formula  space group  case  theory  remark  result
CaBi2O5  No. 63  CB electrons  r2SCAN + spin-orbit coupling  The undoped crystal's own electrons and holes change the coefficient by 10 μV/K or more up to 10²¹ per cm³ at 300 K, up to 10²¹ at 600 K and up to 10²¹ at 900 K, and the second set's often at heavier doping and lower temperature too. Those values hang on the overlap, and on giving electrons and holes the same relaxation time. r2SCAN can close a real gap. HSE06 gives these bands no gap  Seebeck coefficient at 300 K (doping 1e+18 per cm³) -3 μV/K; Seebeck coefficient at 300 K (doping 1e+19 per cm³) -3 μV/K; Seebeck coefficient at 300 K (doping 1e+21 per cm³) -1 μV/K
Ca3LaP2N  Immm  electrons  HSE06 + spin-orbit coupling  -  Seebeck coefficient at 300 K (doping 1e+18 per cm³) -394 μV/K; Seebeck coefficient at 300 K (doping 1e+19 per cm³) -204 μV/K; Seebeck coefficient at 300 K (doping 1e+20 per cm³) -63 μV/K
LaNb3O9  P21/m  holes  HSE06 + spin-orbit coupling  The holes are so heavy that they may hop rather than move in bands, which the calculation assumes  Seebeck coefficient at 300 K (doping 1e+18 per cm³) 770 μV/K; Seebeck coefficient at 300 K (doping 1e+19 per cm³) 572 μV/K; Seebeck coefficient at 300 K (doping 1e+20 per cm³) 373 μV/K
La3BiO4Se3  No. 38  mobile holes (h⁺)  HSE06 + spin-orbit coupling  -  Seebeck coefficient at 300 K (doping 1e+18 per cm³) 646 μV/K; Seebeck coefficient at 300 K (doping 1e+19 per cm³) 449 μV/K; Seebeck coefficient at 300 K (doping 1e+20 per cm³) 263 μV/K; Seebeck coefficient at 300 K (doping 1e+21 per cm³) 95 μV/K
Ba2Pt3O8  No. 12  mobile holes (h⁺)  r2SCAN + spin-orbit coupling  The undoped crystal's own electrons and holes change the coefficient by 10 μV/K or more up to 10¹⁸ per cm³ at 900 K, and the second set's often at heavier doping and lower temperature too. Those values hang on the gap, and on giving electrons and holes the same relaxation time. r2SCAN usually makes a gap too narrow. HSE06 gives these bands a gap of 2.56 eV  Seebeck coefficient at 300 K (doping 1e+18 per cm³) 628 μV/K; Seebeck coefficient at 300 K (doping 1e+19 per cm³) 430 μV/K; Seebeck coefficient at 300 K (doping 1e+20 per cm³) 235 μV/K; Seebeck coefficient at 300 K (doping 1e+21 per cm³) 73 μV/K
ordered Ba0.5Sr0.5Te  No. 166  CB electrons  r2SCAN + spin-orbit coupling  -  Seebeck coefficient at 300 K (doping 1e+18 per cm³) -486 μV/K; Seebeck coefficient at 300 K (doping 1e+19 per cm³) -291 μV/K; Seebeck coefficient at 300 K (doping 1e+20 per cm³) -118 μV/K; Seebeck coefficient at 300 K (doping 1e+21 per cm³) -30 μV/K
full-Heusler YPd2Bi  -  mobile holes (h⁺)  HSE06 + spin-orbit coupling  -  Seebeck coefficient at 300 K (doping 1e+18 per cm³) 6 μV/K; Seebeck coefficient at 300 K (doping 1e+19 per cm³) 6 μV/K; Seebeck coefficient at 300 K (doping 1e+20 per cm³) 9 μV/K; Seebeck coefficient at 300 K (doping 1e+21 per cm³) 26 μV/K
CdPtF6  No. 148  CB electrons  HSE06 + spin-orbit coupling  -  Seebeck coefficient at 300 K (doping 1e+18 per cm³) -692 μV/K; Seebeck coefficient at 300 K (doping 1e+19 per cm³) -494 μV/K; Seebeck coefficient at 300 K (doping 1e+20 per cm³) -298 μV/K; Seebeck coefficient at 300 K (doping 1e+21 per cm³) -121 μV/K
Cs6OCl4  No. 167  mobile holes (h⁺)  HSE06 + spin-orbit coupling  The holes are so heavy that they may hop rather than move in bands, which the calculation assumes  Seebeck coefficient at 300 K (doping 1e+18 per cm³) 804 μV/K; Seebeck coefficient at 300 K (doping 1e+19 per cm³) 606 μV/K; Seebeck coefficient at 300 K (doping 1e+20 per cm³) 407 μV/K; Seebeck coefficient at 300 K (doping 1e+21 per cm³) 205 μV/K
Ag2PdSnF8  No. 2  mobile holes (h⁺)  r2SCAN + spin-orbit coupling  The undoped crystal's own electrons and holes change the coefficient by 10 μV/K or more up to 10¹⁸ per cm³ at 900 K, and the second set's often at heavier doping and lower temperature too. Those values hang on the gap, and on giving electrons and holes the same relaxation time. r2SCAN usually makes a gap too narrow. HSE06 gives these bands a gap of 2.94 eV; The holes are so heavy that they may hop rather than move in bands, which the calculation assumes  Seebeck coefficient at 300 K (doping 1e+18 per cm³) 776 μV/K; Seebeck coefficient at 300 K (doping 1e+19 per cm³) 577 μV/K; Seebeck coefficient at 300 K (doping 1e+20 per cm³) 379 μV/K; Seebeck coefficient at 300 K (doping 1e+21 per cm³) 179 μV/K
silicon monophosphide  No. 166  mobile holes (h⁺)  r2SCAN + spin-orbit coupling  The undoped crystal's own electrons and holes change the coefficient by 10 μV/K or more up to 10¹⁸ per cm³ at 600 K and up to 10¹⁹ at 900 K, and the second set's often at heavier doping and lower temperature too. Those values hang on the gap, and on giving electrons and holes the same relaxation time. r2SCAN usually makes a gap too narrow. HSE06 gives these bands a gap of 1.09 eV  Seebeck coefficient at 300 K (doping 1e+18 per cm³) 449 μV/K; Seebeck coefficient at 300 K (doping 1e+19 per cm³) 253 μV/K; Seebeck coefficient at 300 K (doping 1e+20 per cm³) 86 μV/K
LiYS2  No. 166  mobile holes (h⁺)  HSE06 + spin-orbit coupling  -  Seebeck coefficient at 300 K (doping 1e+18 per cm³) 567 μV/K; Seebeck coefficient at 300 K (doping 1e+19 per cm³) 368 μV/K; Seebeck coefficient at 300 K (doping 1e+20 per cm³) 172 μV/K; Seebeck coefficient at 300 K (doping 1e+21 per cm³) 51 μV/K
monoclinic terbium oxide hydroxide  -  mobile holes (h⁺)  r2SCAN + spin-orbit coupling  -  Seebeck coefficient at 300 K (doping 1e+18 per cm³) 597 μV/K; Seebeck coefficient at 300 K (doping 1e+19 per cm³) 400 μV/K; Seebeck coefficient at 300 K (doping 1e+20 per cm³) 210 μV/K; Seebeck coefficient at 300 K (doping 1e+21 per cm³) 62 μV/K
Rb2LiDyBr6  No. 225  mobile holes (h⁺)  r2SCAN + spin-orbit coupling  -  Seebeck coefficient at 300 K (doping 1e+18 per cm³) 640 μV/K; Seebeck coefficient at 300 K (doping 1e+19 per cm³) 443 μV/K; Seebeck coefficient at 300 K (doping 1e+20 per cm³) 256 μV/K; Seebeck coefficient at 300 K (doping 1e+21 per cm³) 105 μV/K
In2SnTe  No. 122  CB electrons  HSE06 + spin-orbit coupling  -  Seebeck coefficient at 300 K (doping 1e+18 per cm³) -81 μV/K; Seebeck coefficient at 300 K (doping 1e+19 per cm³) -31 μV/K
RhAsP  No. 14  CB electrons  r2SCAN + spin-orbit coupling  The undoped crystal's own electrons and holes change the coefficient by 10 μV/K or more up to 10¹⁹ per cm³ at 600 K and up to 10²⁰ at 900 K, and the second set's often at heavier doping and lower temperature too. Those values, of which some even have their sign reversed, hang on the gap, and on giving electrons and holes the same relaxation time. r2SCAN usually makes a gap too narrow. HSE06 gives these bands a gap of 0.87 eV  Seebeck coefficient at 300 K (doping 1e+18 per cm³) -716 μV/K; Seebeck coefficient at 300 K (doping 1e+19 per cm³) -518 μV/K; Seebeck coefficient at 300 K (doping 1e+20 per cm³) -323 μV/K; Seebeck coefficient at 300 K (doping 1e+21 per cm³) -144 μV/K
CuNbO3  P21/c  holes  HSE06 + spin-orbit coupling  -  Seebeck coefficient at 300 K (doping 1e+18 per cm³) 710 μV/K; Seebeck coefficient at 300 K (doping 1e+19 per cm³) 512 μV/K; Seebeck coefficient at 300 K (doping 1e+20 per cm³) 315 μV/K; Seebeck coefficient at 300 K (doping 1e+21 per cm³) 135 μV/K
ordered Mg0.2Cd0.8Se  No. 82  CB electrons  HSE06 + spin-orbit coupling  -  Seebeck coefficient at 300 K (doping 1e+18 per cm³) -244 μV/K; Seebeck coefficient at 300 K (doping 1e+19 per cm³) -88 μV/K; Seebeck coefficient at 300 K (doping 1e+20 per cm³) -23 μV/K
Sr2WO5  Pnma  electrons  r2SCAN + spin-orbit coupling  -  Seebeck coefficient at 300 K (doping 1e+18 per cm³) -681 μV/K; Seebeck coefficient at 300 K (doping 1e+19 per cm³) -483 μV/K; Seebeck coefficient at 300 K (doping 1e+20 per cm³) -285 μV/K; Seebeck coefficient at 300 K (doping 1e+21 per cm³) -89 μV/K
BaSrMgAsP  No. 36  mobile holes (h⁺)  HSE06 + spin-orbit coupling  -  Seebeck coefficient at 300 K (doping 1e+18 per cm³) 440 μV/K; Seebeck coefficient at 300 K (doping 1e+19 per cm³) 253 μV/K; Seebeck coefficient at 300 K (doping 1e+20 per cm³) 125 μV/K; Seebeck coefficient at 300 K (doping 1e+21 per cm³) 51 μV/K
Rb2Si4O9  No. 176  mobile holes (h⁺)  HSE06 + spin-orbit coupling  -  Seebeck coefficient at 300 K (doping 1e+18 per cm³) 696 μV/K; Seebeck coefficient at 300 K (doping 1e+19 per cm³) 498 μV/K; Seebeck coefficient at 300 K (doping 1e+20 per cm³) 301 μV/K; Seebeck coefficient at 300 K (doping 1e+21 per cm³) 120 μV/K
rocksalt lutetium monobismuthide  -  CB electrons  HSE06 + spin-orbit coupling  -  Seebeck coefficient at 300 K (doping 1e+18 per cm³) -7 μV/K; Seebeck coefficient at 300 K (doping 1e+19 per cm³) -7 μV/K; Seebeck coefficient at 300 K (doping 1e+20 per cm³) -7 μV/K; Seebeck coefficient at 300 K (doping 1e+21 per cm³) -8 μV/K
ZrI2  Pmn21  holes  r2SCAN + spin-orbit coupling  The undoped crystal's own electrons and holes change the coefficient by 10 μV/K or more up to 10¹⁸ per cm³ at 300 K, up to 10²⁰ at 600 K and up to 10²⁰ at 900 K, and the second set's often at heavier doping and lower temperature too. Those values, of which some even have their sign reversed, hang on the gap, and on giving electrons and holes the same relaxation time. r2SCAN usually makes a gap too narrow. HSE06 gives these bands a gap of 0.65 eV  Seebeck coefficient at 300 K (doping 1e+18 per cm³) 430 μV/K; Seebeck coefficient at 300 K (doping 1e+19 per cm³) 328 μV/K; Seebeck coefficient at 300 K (doping 1e+20 per cm³) 152 μV/K; Seebeck coefficient at 300 K (doping 1e+21 per cm³) 42 μV/K
Sr2Cu2O5  No. 55  CB electrons  r2SCAN + spin-orbit coupling  The undoped crystal's own electrons and holes change the coefficient by 10 μV/K or more up to 10²¹ per cm³ at 300 K, up to 10²¹ at 600 K and up to 10²¹ at 900 K, and the second set's often at heavier doping and lower temperature too. Those values hang on the overlap, and on giving electrons and holes the same relaxation time. r2SCAN can close a real gap  Seebeck coefficient at 300 K (doping 1e+18 per cm³) -17 μV/K; Seebeck coefficient at 300 K (doping 1e+19 per cm³) -18 μV/K; Seebeck coefficient at 300 K (doping 1e+20 per cm³) -19 μV/K; Seebeck coefficient at 300 K (doping 1e+21 per cm³) -24 μV/K